Simulation summary

r2SCAN+D3(BJ) run on HfSnO4 in C2/m, monoclinic finished: average nearest-neighbor distance at the 3-coordinate O site = 2.095 Å